Computed values

tetragonal ordered Ge₀.₇₅Sn₀.₂₅ (P4̄m2)
functional: PET-OMAD-S (machine-learned potential)
lowest optical phonon at the zone centre (negative if imaginary): 53.84 cm⁻¹
mean linear thermal expansion coefficient at 300 K: 6.393 10⁻⁶/K
mean Grüneisen parameter at 300 K: 0.691
heat capacity at constant pressure at 300 K: 23.63 J/(mol K)
entropy at 298.15 K: 36.79 J/(mol K)